Simulation summary

At the r2SCAN level, Cu2HgSnTe4 [I-42m] shows a cell volume V (Z = 2) of 484.4 Å³ and a volume per atom of 30.28 Å³.

According to r2SCAN+SOC, C6 Ge5 W1 [C222] has a cell volume V of 296.9 Å³ and a number of formula units Z of 2.

At the PBEsol level, Mg2CdZnTe4 [Pm] shows a cell volume V of 257.4 Å³ and a number of formula units Z of 1.

At the r2SCAN+rVV10 level, Cu3 P2 Y1 [P-3m1] shows a cell volume V of 88.35 Å³ and a number of formula units Z of 1.

At the r2SCAN level, GdSn3 [Pm-3m] (remark: not the ground state) shows a cell volume V (4 atoms) of 104.1 Å³ and a volume per atom of 26.02 Å³.

According to r2SCAN, Cu1 Mg1 Rh1 Zn1 [Pmmm] has a cell volume V (4 atoms) of 54.72 Å³.

According to r2SCAN, Li3 O8 V5 [R-3m] has a cell volume V (hexagonal axes) of 428.2 Å³ and a number of formula units Z of 3.

At the r2SCAN level, Be3 Ni2 Zr1 [Cmmm] shows a cell volume V (Z = 2) of 132.4 Å³.

According to PBE, LaAlO3 [I4/mcm] has a cell volume V of 223.7 Å³ and a number of formula units Z of 4.

According to r2SCAN+D3(BJ), Ga4 S1 Se2 Te1 [P3m1] has a cell volume V of 201.5 Å³ and a number of atoms in the cell of 8.

At the rev-vdW-DF2 level, Ge2 S1 Se1 [P2_1/m] shows a cell volume V of 350.6 Å³, a number of atoms in the cell of 16 and a volume per atom of 21.91 Å³.

According to r2SCAN+D3(BJ), S6 Ta1 W2 [Cm] has a cell volume V (Z = 2) of 329.1 Å³.

At the PBEsol level, Ag1 Au1 Mn1 [I4mm] shows a cell volume V (Z = 2) of 95.73 Å³.

At the MACE-MPA-0 (machine-learned potential) level, Ni3 Ti1 Zn2 [P4/mmm] shows a cell volume V of 76.10 Å³ and a number of formula units Z of 1.

At the LDA level, SnTe3 [P4/nmm] shows a cell volume V (8 atoms) of 246.9 Å³ and a volume per atom of 30.87 Å³.

At the r2SCAN level, C1 N4 Si2 [Aea2] shows a cell volume V (28 atoms) of 369.3 Å³.